Calculated properties

## Cd2HgS2Se (Cm)
DFT (r2SCAN) results
volume of the conventional unit cell (12 atoms): 320.4 Å³
volume per atom: 26.70 Å³

## As5Ga4In (No. 160)
DFT-PBEsol results
volume of the conventional unit cell (hexagonal axes): 712.3 Å³
number of formula units Z: 3

## MgNa2P4Rb2Zn3 (No. 42)
DFT (r2SCAN) results
volume of the conventional unit cell: 1124 Å³
number of formula units Z: 4

## Se4W (No. 8)
r2SCAN+D4 results
volume of the conventional unit cell (Z = 6): 727.8 Å³

## Na3Se6UY2 (No. 12)
r2SCAN+rVV10 results
volume of the conventional unit cell: 617.8 Å³
number of atoms in the cell: 24

## CoGe4 (P3121)
DFT (r2SCAN) results
volume of the conventional unit cell: 242.4 Å³
number of formula units Z: 3
volume per atom: 16.16 Å³

## Hf3Se2 (No. 194)
r2SCAN+D4 results
volume of the conventional unit cell (10 atoms): 201.3 Å³

## Al2AsIn4Sb5 (No. 156)
HISS results
volume of the conventional unit cell (12 atoms): 377.1 Å³
volume per atom: 31.43 Å³

## CaGaIr2Y (No. 44)
DFT-PBEsol results
volume of the conventional unit cell (Z = 2): 197.3 Å³

## BeSeTeZn (No. 25)
DFT-PBEsol results
volume of the conventional unit cell: 88.78 Å³
number of atoms in the cell: 4
volume per atom: 22.20 Å³

## β-Br3Sb
r2SCAN+rVV10 results
volume of the conventional unit cell (Z = 4): 531.5 Å³
volume per atom: 33.22 Å³

## CdIr7 (No. 225)
DFT-PBEsol results
volume of the conventional unit cell: 463.4 Å³
number of atoms in the cell: 32

## SbAgSe2 (R-3m)
DFT-PBEsol results
volume of the conventional unit cell (hexagonal axes, 12 atoms): 273.5 Å³

## GeSn (No. 51)
optB88-vdW results
volume of the conventional unit cell: 121.1 Å³
number of formula units Z: 2
volume per atom: 30.29 Å³

## LaNaTe2 (No. 166)
r2SCAN+D4 results
volume of the conventional unit cell (hexagonal axes): 413.3 Å³
number of atoms in the cell: 12

## SSeSn (No. 164)
PBE+D3(BJ) results
volume of the conventional unit cell: 144.2 Å³
number of atoms in the cell: 6